Computed values

MgSe (magnesium selenide) [R-3m]; vdW-DF-cx; directionally averaged hole effective mass (harmonic mean) 0.904 m₀
Al3Sc3P2O6 [C2/m]; DFT-r2SCAN; directionally averaged hole effective mass (harmonic mean) 0.569 m₀; highest phonon frequency at q = 0 for the cell used in the calculation 645.7 cm⁻¹
Na2CsAs [R-3m]; PBEsol+D3 (remark: doubtful: the gap is so narrow that the bands may be inverted); directionally averaged hole effective mass (harmonic mean) 0.156 m₀
C4Cl6Ge2O4Ru [P21/c], under 1 GPa pressure; optPBE-vdW (remark: doubtful); directionally averaged hole effective mass (harmonic mean) 3.986 m₀
PbHg2STe2 [Imm2]; DFT-r2SCAN; directionally averaged hole effective mass (harmonic mean) 0.708 m₀
In2Ga2S3Te [P3m1]; HLE17; directionally averaged hole effective mass (harmonic mean) 0.332 m₀
ZnRbKSe2 [Ima2]; DFT-r2SCAN (remark: doubtful); directionally averaged hole effective mass (harmonic mean) 1.626 m₀
C6Cl4S4 [P21/c], under uniaxial strain of +2.4% in the [001] direction, other dimensions fixed; r²SCAN+D3(BJ); directionally averaged hole effective mass (harmonic mean) 2.856 m₀; strain energy per atom 0.311 meV per atom; tension-positive uniaxial stress 0.237 GPa
Sr3Sb2O4Te2 [R-3m]; DFT (LDA); directionally averaged hole effective mass (harmonic mean) 0.237 m₀
MgCs2C2O6 [R-3m]; DFT-PBEsol (remark: doubtful: it relaxed to a cell whose proportions differ from the given one's by over 8%); directionally averaged hole effective mass (harmonic mean) 1.856 m₀; arithmetic mean of the Voigt and Reuss shear moduli 16.83 GPa; Hill-averaged Young's modulus 41.67 GPa; C11 107.7 GPa; C12 40.95 GPa
ordered Mg0.25Zn0.75Se [P-4m2]; DFT-PBEsol; directionally averaged hole effective mass (harmonic mean) 0.285 m₀; arithmetic mean of the Voigt and Reuss shear moduli 23.75 GPa; Hill-averaged Young's modulus 62.94 GPa; C11 100.1 GPa; C12 29.48 GPa
C6H6O7 [P212121]; rVV10; directionally averaged hole effective mass (harmonic mean) 8.077 m₀